Computed values

russellite Bi<sub>2</sub>WO<sub>6</sub>, bismuth-site tin, Wyckoff position 4a at (0.02, 0.08, 0), chemical potentials most favourable to the defect by r²SCAN with HSE06 band edges → formation energy at the VBM for charge state +1 -1.08 eV, formation energy at the VBM for charge state 0 1.43 eV, formation energy at the VBM for charge state -1 3.65 eV
SrGa<sub>2</sub>Si<sub>2</sub>As<sub>2</sub> in R-3m by r²SCAN+rVV10 → volume 22.8 Å^3/atom
grossite (CaAl<sub>4</sub>O<sub>7</sub>), interstitial aluminum by r²SCAN with HSE06 band edges (remark: further charges may be stable) → ZPL for capture of a valence-band hole (initial charge state +1) 3.95 eV, lattice relaxation energy for hole capture by the +1 charge state 1.91 eV, mean phonon energy of the q → q + 1 hole-capture transition with q = +1 52 meV, lower bound on the HR factor for hole capture at charge +1 36.4, classical barrier for nonradiative hole capture in charge state +1 0.55 eV, E<sub>em</sub> (radiative h⁺ capture, initial charge +1) 2.05 eV
amorphous B52Si48 oxynitride with 41% N by r²SCAN with HSE06's shift (remark: a learned potential made the glass) → calculated Tauc band gap 5.142 eV, refractive index at 633 nm 1.679